| compound | space group | theory | result |
|---|---|---|---|
| orthorhombic InAlSe2 | No. 62 | r2SCAN meta-GGA | unit-cell volume 451.9 Å³; number of atoms in the cell 16; volume per atom 28.25 Å³ |
| tetragonal Cd7Sn | No. 123 | MACE-MPA-0 (machine-learned potential) | unit-cell volume 188.6 Å³; number of atoms in the cell 8 |
| trigonal Ca2PdAu3In2 | No. 156 | DFT (PBEsol) | unit-cell volume (8 atoms) 169.7 Å³; volume per atom 21.21 Å³ |
| InPb2Bi | P4/mmm | r2SCAN meta-GGA | unit-cell volume 122.2 Å³; number of atoms in the cell 4 |
| orthorhombic GeAsSe | No. 52 | PBE+D3(BJ) | unit-cell volume (24 atoms) 598.2 Å³; volume per atom 24.93 Å³ |
| TlCu2S2 | I4/mmm | r2SCAN+rVV10 | unit-cell volume 187.4 Å³; number of formula units Z 2 |
| tetragonal ScLuAl2O6 | No. 121 | r2SCAN meta-GGA | unit-cell volume 191.7 Å³; number of formula units Z 2 |
| tetragonal LiO | No. 131 | PET-OMAD-S (machine-learned potential) | unit-cell volume (4 atoms) 42.32 Å³ |
| orthorhombic CsRbAu2 | No. 38 | PET-OMat-S (machine-learned potential) | unit-cell volume (8 atoms) 320.8 Å³ |
| orthorhombic K2MgO2 | No. 71 | MACE-MPA-0 (machine-learned potential) | unit-cell volume 186.8 Å³; number of formula units Z 2; volume per atom 18.68 Å³ |
| tetragonal Pt3Ag | No. 123 | BEEF-vdW | unit-cell volume 66.00 Å³; number of formula units Z 1 |
| B1 PbTe | - | PW91 | unit-cell volume 281.7 Å³; number of formula units Z 4; volume per atom 35.21 Å³ |
| tetragonal Zr3Co2Pd | No. 123 | r2SCAN meta-GGA | unit-cell volume (Z = 1) 103.2 Å³; volume per atom 17.20 Å³ |
| cubic LiAuCuAl | No. 216 | PET-OMat-S (machine-learned potential) | unit-cell volume (Z = 4) 226.2 Å³ |
| tetragonal Ti2InSi | No. 123 | WC | unit-cell volume (4 atoms) 65.82 Å³ |
| tetragonal Zr4NiCu | No. 97 | EAM (force field) | unit-cell volume 215.3 Å³; number of atoms in the cell 12 |
| ZrPtP | P-6m2 | r2SCAN meta-GGA | unit-cell volume 51.03 Å³; number of formula units Z 1 |
| Rh6CoPt | Cmmm | MACE-MPA-0 (machine-learned potential) | unit-cell volume 225.0 Å³; number of formula units Z 2; volume per atom 14.06 Å³ |
| BaAl2ZrO6 | R32 | PET-OMAD-S (machine-learned potential) | unit-cell volume (hexagonal axes, Z = 3) 323.8 Å³; volume per atom 10.79 Å³ |
| InP | - | PET-MAD-S 1.6+D3(BJ) (machine-learned potential) | unit-cell volume 202.9 Å³; number of formula units Z 4 |
| tetragonal HfTa2Nb2N5 | No. 139 | r2SCAN meta-GGA | unit-cell volume (20 atoms) 218.9 Å³; volume per atom 10.94 Å³ |
| Sr2Cu2SSeF2 | P4mm | TPSS | unit-cell volume 140.5 Å³; number of formula units Z 1 |
| tetragonal Ir5Rh | No. 123 | DFT-LDA | unit-cell volume 82.11 Å³; number of formula units Z 1 |
| TiNbC | P3m1 | SevenNet-0 (machine-learned potential) | unit-cell volume 41.10 Å³; number of formula units Z 1 |
| monoclinic Sr5Se2S2Te | No. 8 | PET-MAD-S 1.6 (machine-learned potential) | unit-cell volume (20 atoms) 615.9 Å³ |
| trigonal Cs3SnGe2Cl9 | No. 164 | r2SCAN+rVV10 | unit-cell volume (15 atoms) 453.0 Å³; volume per atom 30.20 Å³ |
| hexagonal Ti3TlBi5 | No. 191 | r2SCAN+rVV10 | unit-cell volume 254.1 Å³; number of atoms in the cell 9 |
| trigonal InB3N2As2 | No. 156 | PET-MAD-S 1.6 (machine-learned potential) | unit-cell volume (Z = 1) 99.11 Å³ |
| CdCN2 | R-3m | rev-vdW-DF2 | unit-cell volume (hexagonal axes) 162.1 Å³; number of formula units Z 3 |
| Y2NS | R-3m | r2SCANh | unit-cell volume (hexagonal axes) 211.8 Å³; number of formula units Z 3 |
| trigonal Cd6S3Se2Te | No. 156 | MACE-MPA-0 (machine-learned potential) | unit-cell volume (Z = 1) 350.5 Å³ |
| tetragonal Cr5Ge3 | No. 140 | revPBE | unit-cell volume 431.7 Å³; number of atoms in the cell 32; volume per atom 13.49 Å³ |